First-principles data

[r²SCAN+U] BaEr2CuO5 [Pnma]: volume of the conventional unit cell (Z = 4) = 479.5 Å³
[r2SCAN] Sc₂CuGe [No. 11]: volume of the conventional unit cell (8 atoms) = 147.4 Å³
[r2SCAN] CrNp₈S₁₇ [No. 12]: volume of the conventional unit cell = 1149 Å³, number of formula units Z = 2, volume per atom = 22.10 Å³
[LDA] GdScS3 [Pnma]: volume of the conventional unit cell (Z = 4) = 402.0 Å³
[HSE06] BaSr4N2Se2 [C2/m]: volume of the conventional unit cell = 491.9 Å³, number of formula units Z = 2
[PBEsol] rhombohedral Ba₂BiSbO₆: volume of the conventional unit cell (hexagonal axes) = 466.8 Å³, number of formula units Z = 3
[PBE] HfTaCo₆Al₄ [No. 25]: volume of the conventional unit cell = 155.6 Å³, number of atoms in the cell = 12, volume per atom = 12.96 Å³
[PBEsol] ScZnAg₂ [No. 99]: volume of the conventional unit cell = 68.99 Å³, number of atoms in the cell = 4